Within vdW-DF-C09, Cs₂MgI₂Br₂ (No. 139) is found to have a mean electron mass of 0.38 m_e.
Within r²SCAN, LaAuO2 (Immm) is found to have a mean electron mass of 0.61 m_e.
Within r2SCAN+rVV10, C10H2I2O2S2 (C2/c) (remark: doubtful) is found to have a mean electron mass of 3.81 m_e.
Tl₂AgAl₃F₁₂ (No. 166) was studied in r²SCAN, where its mean electron mass equals 1.40 m_e.
LaSi2NbO8 (I-4) was studied in GGA-PBEsol (remark: doubtful), where its mean electron mass equals 3.57 m_e.
Th(AsO₄)F (No. 12) was studied in r²SCAN, where its mean electron mass equals 1.40 m_e.
BaMn(PO₄)ClF (No. 14) was studied in r2SCAN+U, where its mean electron mass equals 0.73 m_e.
Zn₂HgO₃ (No. 166) was studied in r2SCAN+D3(BJ)-ATM, where its mean electron mass equals 0.25 m_e.
Mg5ZnS5Se (R3) was studied in GGA-PBEsol, where its mean electron mass equals 0.23 m_e.
Within r2SCAN+U, Rb₂NiPdCl₆ (No. 225) is found to have a mean electron mass of 0.54 m_e.
Cs2CdZnP2 (Ibam) was studied in r2SCAN+rVV10, where its mean electron mass equals 0.28 m_e.
Within r2SCAN+U, Ni₁₅O₁₆ (No. 166) is found to have a mean electron mass of 3.40 m_e.